Calculated properties

1. KPdBrF2 (Cmcm): r²SCAN interband ε2 (0.5 eV) 0.03, interband ε2 (0.75 eV) 2.3, interband ε2 (1 eV) 13, interband ε2 (1.25 eV) 6.7, interband ε2 (1.5 eV) 5.7, interband ε2 (2 eV) 1.6